Calculated properties

formula & space group & method & remark & bulk/shear modulus ratio & longitudinal sound velocity [km s⁻¹] & transverse speed of sound [km s⁻¹] & v_m [km s⁻¹] & Debye temperature [K] & κ_ph,min [W/(m·K)] \\
\hline
monoclinic Cu3Au2Al2 & C2/m & r²SCAN & metallic, and in good metals electrons carry most of the heat & 3.18 & 4.38 & 2.06 & 2.32 & 286 & 0.81 \\
MnFe2Ru & I4/mmm & r²SCAN & metallic, and in good metals electrons carry most of the heat & 2.24 & 5.35 & 2.83 & 3.17 & 403 & 1.1 \\
hexagonal CaCu2Sn & P6_3/mmc & r²SCAN & metallic, and in good metals electrons carry most of the heat & 1.76 & 4.09 & 2.33 & 2.58 & 281 & 0.65 \\
monoclinic Sr3CrTi2O9 & C2/m & r2SCAN+U & - & 1.55 & 8.15 & 4.80 & 5.32 & 698 & 1.9 \\
cubic Ti6AuIn & Pm-3 & r²SCAN & metallic, and in good metals electrons carry most of the heat & 1.74 & 5.53 & 3.15 & 3.50 & 404 & 0.99 \\
Sc2AgC & R-3m & r²SCAN & metallic, and in good metals electrons carry most of the heat & 2.24 & 5.26 & 2.79 & 3.11 & 359 & 0.90 \\
orthorhombic Fe3PdP2 & Pmc2_1 & r²SCAN & metallic, and in good metals electrons carry most of the heat & 2.01 & 6.21 & 3.40 & 3.79 & 495 & 1.4 \\
tetragonal Ca2VPt3Si4 & P-4m2 & r²SCAN & metallic, and in good metals electrons carry most of the heat & 2.70 & 4.93 & 2.45 & 2.75 & 316 & 0.81 \\